Simulation summary

Task: estimate the HSE06 result for Sc2YAlN4 (P4mm, no. 99).
Answer: unit cell volume (Z = 1) 93.23 Å³

Q: What does PBEsol give for AgZn2AlS3O (Cm, no. 8)?
A: The unit cell volume (Z = 2) is 283.5 Å³.

Task: estimate the MEAM (force field) result for CoCu2 (P-3m1).
Answer: unit cell volume (3 atoms) 34.95 Å³

Q: What does EAM (force field) give for PdNiCuAg (Cm, no. 8)?
A: The unit cell volume (Z = 2) is 112.3 Å³.

Task: estimate the r2SCAN result for Hg2MgZnSe4 (C2, no. 5).
Answer: unit cell volume (16 atoms) 429.6 Å³

Q: What does r2SCAN give for LiMgIr2 (Imm2, no. 44)?
A: The unit cell volume is 112.2 Å³, the number of formula units Z is 2 and the volume per atom is 14.02 Å³.

Task: estimate the HSE12s result for CoAl2 (Fm-3m, no. 225).
Answer: unit cell volume 172.2 Å³ and number of atoms in the cell 12

Task: estimate the PBEsol result for K2MnPt9Si5 (C2, no. 5).
Answer: unit cell volume 623.9 Å³, number of atoms in the cell 34 and volume per atom 18.35 Å³

Q: What does r2SCAN give for Ta4NbC5 (R-3m)?
A: The unit cell volume (hexagonal axes) is 335.1 Å³ and the number of atoms in the cell is 30.

Q: What does MACE-MPA-0 (machine-learned potential) give for K2ZnCdO3 (P21, no. 4)?
A: The unit cell volume is 244.3 Å³, the number of formula units Z is 2 and the volume per atom is 17.45 Å³.

Task: estimate the PBE result for YScAlN3 (C2/m, no. 12).
Answer: unit cell volume 279.8 Å³, number of formula units Z 4 and volume per atom 11.66 Å³

Q: What does r2SCAN+D4 give for LiOH·H2O (Pm, no. 6)?
A: The unit cell volume (6 atoms) is 44.58 Å³.

Task: estimate the r2SCAN result for Ca3Pt2Ga9 (Immm, no. 71).
Answer: unit cell volume 525.0 Å³ and number of formula units Z 2

Task: estimate the r2SCAN+rVV10 result for C12H12N2S2 (P21).
Answer: unit cell volume 574.0 Å³, number of formula units Z 2 and volume per atom 10.25 Å³

Task: estimate the r2SCAN result for BaCu2GeS4 (P3121).
Answer: unit cell volume (24 atoms) 518.4 Å³

Q: What does r2SCAN give for YCr2Si2C (P4/mmm, no. 123)?
A: The unit cell volume is 83.34 Å³, the number of formula units Z is 1 and the volume per atom is 13.89 Å³.